DFT results

| Formula | Space group | Method | Result |
|---|---|---|---|
| SrGaSi | P-6m2 | r2SCAN meta-GGA | Drude plasma frequency in the a direction 4.6 eV; c-axis plasma frequency 3.0 eV |
| hexagonal Er5Si3 | P6_3/mcm | r2SCAN meta-GGA | unscreened plasma frequency 1.9 eV; Fermi-surface rms of the electron group velocity 0.27 ×10⁶ m/s; N_↑(E_F) + N_↓(E_F) 0.47 per eV per atom; electron–phonon coupling constant λ 0.30; λ_tr 0.37; energy below which phonons contribute 50% of the transport coupling constant λ_tr 10 meV |
| Chevrel-phase Mo3S4 | - | r2SCAN meta-GGA | Drude plasma frequency in the a direction 1.7 eV; c-axis plasma frequency 1.6 eV |
| rhombohedral ZnNi4Ti3 | R-3m | r2SCAN meta-GGA | unscreened plasma frequency 3.2 eV; Fermi-surface rms of the electron group velocity 0.26 ×10⁶ m/s; Allen–Dynes logarithmically averaged phonon energy 10 meV; root-mean-square phonon energy ħω_2 weighted by electron–phonon coupling 14 meV; product λ⟨ω²⟩ of electron-phonon coupling strength and mean-square phonon energy 170 meV²; λ-weighted median phonon energy 10 meV |
| rhombohedral Rh2Sm3 | R-3 | r2SCAN meta-GGA | Drude plasma frequency in the a direction 1.9 eV; c-axis plasma frequency 2.0 eV |
| tetragonal SnPd5Si | P4/mmm | r2SCAN meta-GGA | unscreened plasma frequency 3.5 eV; Fermi-surface rms of the electron group velocity 0.72 ×10⁶ m/s; Allen–Dynes logarithmically averaged phonon energy 13 meV; root-mean-square phonon energy ħω_2 weighted by electron–phonon coupling 18 meV; product λ⟨ω²⟩ of electron-phonon coupling strength and mean-square phonon energy 40 meV²; λ-weighted median phonon energy 13 meV |
| monoclinic Ru2La5 | C2/c | r2SCAN meta-GGA | unscreened plasma frequency 2.0 eV; Fermi-surface rms of the electron group velocity 0.22 ×10⁶ m/s; Allen–Dynes logarithmically averaged phonon energy 7.3 meV; root-mean-square phonon energy ħω_2 weighted by electron–phonon coupling 8.5 meV; product λ⟨ω²⟩ of electron-phonon coupling strength and mean-square phonon energy 63 meV²; λ-weighted median phonon energy 7.4 meV |
| γ′-tetracobalt nitride | - | DFT (PBEsol) | plasma frequency of the majority-spin carriers 2.8 eV; majority-spin density of states at the Fermi level 0.13 per eV per atom; electron-phonon coupling strength in the majority-spin channel 0.59; transport e-ph coupling strength of majority-spin electrons 0.55; minority-spin plasma energy 3.2 eV; Fermi-level DOS of minority-spin electrons 1.47 per eV per atom |
| D1a Ni4Mo | - | r2SCAN meta-GGA | unscreened plasma frequency 3.3 eV; Fermi-surface rms of the electron group velocity 0.20 ×10⁶ m/s; Allen–Dynes logarithmically averaged phonon energy 22 meV; root-mean-square phonon energy ħω_2 weighted by electron–phonon coupling 24 meV; product λ⟨ω²⟩ of electron-phonon coupling strength and mean-square phonon energy 180 meV²; λ-weighted median phonon energy 23 meV |